Calculated properties

Ca4P2Te (Fd-3m) (at 600 K) was studied in r²SCAN+rVV10, where its 50% thermal conductivity accumulation frequency at 100 nm grain size equals 64 1/cm and its 90% thermal conductivity accumulation frequency at 100 nm grain size equals 138 1/cm. Within r²SCAN+U, VMg4O5 (I4/m) (at 300 K) is found to have a 50% thermal conductivity accumulation frequency at 100 nm grain size of 200 1/cm and a 90% thermal conductivity accumulation frequency at 100 nm grain size of 357 1/cm. CsAs4O6I (P6/mmm) (at 300 K) was studied in r²SCAN+rVV10, where its 50% thermal conductivity accumulation frequency at 100 nm grain size equals 113 1/cm and its 90% thermal conductivity accumulation frequency at 100 nm grain size equals 219 1/cm. Within r²SCAN+U, Cr3Ca2O8 (P-1) (at 300 K) is found to have a 50% thermal conductivity accumulation frequency at 100 nm grain size of 102 1/cm and a 90% thermal conductivity accumulation frequency at 100 nm grain size of 244 1/cm.